Computed values

the (010) Cu4ZnGe2S7 surface (Cc, No. 9) was studied in r2SCAN, where its specific surface energy equals 0.52 J m-2.
Fe3Ni12Zn (P4/mmm, No. 123) was studied in r2SCAN+SOC, where its anisotropy constant K equals -0.26 MJ/m³ and its spin contribution to the magnetization equals 1.14 T.
Within r2SCAN, the (100) Zn2SiO4 surface (I-42m, No. 121) (7.1 Å thin film) is found to have a specific surface energy of 1.02 J m-2.
Sc5Co4Cu (P4/mmm, No. 123) was studied in r2SCAN, where its magnetization equals 0.11 T and its spin polarization at the Fermi level equals 21 %.
Within r2SCAN, Ca3Sc2Ge3O12 (Ia-3d) is found to have a ν of the strongest IR band of 683 1/cm, an absolute infrared intensity of the most intense band of 2849 km/mol, an IR intensity summed over all modes of 15370 km/mol and a maximum polar LO phonon wavenumber of 806 1/cm.
C10H10N4O2 (P-1) was studied in r2SCAN+rVV10, where its conduction-band effective mass equals 11.00 m₀.
Within r2SCAN+rVV10, Cs2ZrI2Br4 (I4/mmm, No. 139) is found to have a hull distance of 7 meV atom⁻¹, a cohesive energy per atom of 3.59 eV/atom, a calculated density of 4.52 g cm⁻³ and a heat of formation with spin-orbit effects included of -1.760 eV/atom.
Within HSE06, PaSeBr (Pmmn, No. 59) is found to have a calculated smallest direct gap of 0.48 eV.
SeO2 (Pmc21, No. 26) ([010] axis strained uniaxially by +3%) was studied in r2SCAN+D3(BJ), where its lowest q = 0 optical phonon frequency ν_opt (minus sign if imaginary) equals 46.50 1/cm.
Within r2SCAN+SOC, conduction electrons in Nb3Cr3C (Fd-3m, No. 227) (remark: The undoped crystal's own electrons and holes change the coefficient by 10 μV/K or more up to 10²¹ per cm³ at 300 K, up to 10²¹ at 600 K and up to 10²¹ at 900 K, and the second set's often at heavier doping and lower temperature too. Those values hang on the overlap, and on giving electrons and holes the same relaxation time. r2SCAN can close a real gap. HSE06 gives these bands no gap) is found to have a thermoelectric power (TEP) at 600 K with doping of 1e+18 per cubic centimetre of -17 μV K⁻¹, a thermoelectric power (TEP) at 600 K with doping of 1e+19 per cubic centimetre of -17 μV K⁻¹, a thermoelectric power (TEP) at 600 K with doping of 1e+20 per cubic centimetre of -19 μV K⁻¹ and a thermoelectric power (TEP) at 600 K with doping of 1e+21 per cubic centimetre of -37 μV K⁻¹.
orthorhombic LaS2 was studied in r2SCAN, where its electron effective mass mn* (density of states) equals 0.45 m₀, its conduction band effective density of states Nc at 300 K equals 7.6e+18 cm⁻³, its energy offset of the second conduction band from the first equals 0.31 eV, its hole effective mass mh* equals 0.79 m₀, its m*_DOS,h equals 2.6 m₀ and its effective density of states in the valence band at 300 K equals 1.1e+20 cm⁻³.
Within r2SCAN+rVV10, Rb2LiSrCl5 (Cmc21, No. 36) is found to have a m*h,a of 5.4 m₀ and a c-axis hole effective mass of 15 m₀.
Within rVV10, a 2D sheet of Li2HfCl6 (R-3, No. 148) (3 layers thick) is found to have a cleavage energy of 0.24 J m-2.
CdHg2Zn2S5 (R3m) was studied in r2SCAN, where its lowest q = 0 optical phonon frequency ν_opt (minus sign if imaginary) equals 20.18 1/cm.
CoRu3 (P-6m2, No. 187) was studied in r2SCAN, where its g(EF) equals 0.81 per eV per atom.
Within r2SCAN+rVV10, InBNAs (Amm2) is found to have a calculated bandgap of 1.23 eV.